r²SCAN+rVV10 shifted to the HSE06 gap gives monoclinic C10H8Cl2N8Zn (space group Cc) a long-wavelength index of refraction of 1.79, an electronic dielectric constant of 3.19, a real refractive index (589 nm) of 1.83, a birefringence in the long-wavelength limit of 0.234, a birefringence at a wavelength of 589 nm of 0.257 and a νd of 26.
r²SCAN+rVV10 shifted to the HSE06 gap gives RbCdScCl6 (space group P-31c) a long-wavelength index of refraction of 1.69, an electronic dielectric constant of 2.86, a real refractive index (589 nm) of 1.72, a birefringence in the long-wavelength limit of 0.018, a birefringence at a wavelength of 589 nm of 0.021 and a νd of 34.
r²SCAN+rVV10 shifted to the HSE06 gap gives monoclinic C2H2BNF4 (space group P2_1) a long-wavelength index of refraction of 1.47, an electronic dielectric constant of 2.15, a real refractive index (589 nm) of 1.48, a birefringence in the long-wavelength limit of 0.121, a birefringence at a wavelength of 589 nm of 0.128 and a νd of 72.
r²SCAN+U+rVV10 shifted to the HSE06 gap predicts that triclinic C14H20MnN2O14 (space group P-1) has a long-wavelength index of refraction of 1.72, an electronic dielectric constant of 2.97, a real refractive index (589 nm) of 1.78, a birefringence in the long-wavelength limit of 0.390, a birefringence at a wavelength of 589 nm of 0.459 and a direct absorption onset at α = 1 μm⁻¹ of 3.75 eV.